Computed values

When the magnesium zinc oxide MgZnO2 (R-3m) is calculated with r2SCAN+rVV10, the density is 5.36 g/cm³, the energy above competing phases is 38 meV/atom and the cohesive energy is 4.61 eV/atom.
When amorphous Si84Zr16 oxynitride with 80% N is calculated with r2SCAN+rVV10 (remark: a learned potential made the glass), the density is 3.397 g/cm³, the Young's modulus is 189 GPa, the mean coordination of the cations is 4.23, the mean bond length is 1.809 Å and the formation energy is -1.50 eV/atom.
When Pb4GeTeS4 (R3m) is calculated with r2SCAN+rVV10, the density is 7.27 g/cm³, the energy above competing phases is 52 meV/atom and the cohesive energy is 3.65 eV/atom.
We ran r2SCAN+rVV10 on the lanthanum gallium telluride La4GaTe3 (P2/c) and found that its density is 6.26 g/cm³, its energy above competing phases is 10 meV/atom, its cohesive energy is 5.01 eV/atom and its states at Fermi level is 0.38 per eV per atom.
We ran DFT (PBEsol) on PdGeF6 (R-3m) and found that its density is 3.888 g/cm³, its mean distance to the nearest neighbour is 1.968 Å and its lattice constant c is 6.010 Å.
We ran r2SCAN+rVV10 on Sc4Ga2N (I4/mmm) and found that its density is 4.28 g/cm³, its energy above competing phases is 115 meV/atom, its cohesive energy is 4.99 eV/atom and its states at Fermi level is 0.46 per eV per atom.
When Sr3Ca9N8 (R-3) is calculated with r2SCAN+U, the density is 3.12 g/cm³ and the energy above competing phases is 16 meV/atom.
We ran DFT (r2SCAN) on the barium palladium phosphide Ba2Pd6P3 (P-62m) and found that its density is 7.68 g/cm³.
We ran r2SCAN+rVV10 on amorphous Hf89Al11 oxynitride with 5% N (remark: a learned potential made the glass) and found that its density is 9.01 g/cm³.
When pyrite-type SiN2 is calculated with DFT (r2SCAN), the density is 4.26 g/cm³, the energy above competing phases is 375 meV/atom and the cohesive energy is 5.37 eV/atom.
We ran r2SCAN+rVV10 on amorphous Ti0.84Ga0.16Ox (remark: a learned potential made the glass) and found that its density is 4.120 g/cm³, its Young's modulus is 127.451 GPa, its mean coordination of the cations is 5.512, its mean bond length is 1.933 Å and its formation energy is -3.104 eV/atom.
When the indium gallium antimonide In4GaSb5 (R3m) is calculated with DFT (r2SCAN), the density is 5.562 g/cm³, the mean distance to the nearest neighbour is 2.782 Å, the lattice constant a is 4.579 Å, the lattice constant c is 56.13 Å and the mean distance from the Sb site to its 4 nearest neighbours is 2.805 Å.
We ran DFT (r2SCAN) on La2Zn17 (R-3m) and found that its density is 7.44 g/cm³, its energy above competing phases is -3 meV/atom, its cohesive energy is 2.02 eV/atom and its states at Fermi level is 0.21 per eV per atom.
When the Sr-Ni-Zn compound Sr4NiZn3 (Pm) is calculated with DFT (r2SCAN), the density is 4.17 g/cm³, the energy above competing phases is 25 meV/atom, the cohesive energy is 2.18 eV/atom and the states at Fermi level is 0.58 per eV per atom.
When the Nb-Cu-Zn compound Nb2CuZn3 (P6_3/mmc) is calculated with DFT (r2SCAN), the density is 8.53 g/cm³, the energy above competing phases is 22 meV/atom, the cohesive energy is 3.67 eV/atom and the states at Fermi level is 0.76 per eV per atom.
When the Li-Ba-In compound Li2Ba3In5 (P4/mbm) is calculated with DFT (r2SCAN), the density is 5.28 g/cm³, the energy above competing phases is 42 meV/atom, the cohesive energy is 2.62 eV/atom and the states at Fermi level is 0.49 per eV per atom.